First-principles data

Crystal; Space group; Theory; Absolute value of eQV_zz/h at the palladium nucleus [MHz]; Highest Pd NQR frequency [MHz]; V_zz(Al) [×10²¹ V/m²]; EFG asymmetry parameter η at the Al site; Absolute value of eQV_zz/h at the aluminum nucleus [MHz]; Highest Al NQR frequency [MHz]
SrPd₂Al; No. 194; r²SCAN; 89.6; 26.9; 3.20; 0.00; 11.3; 3.40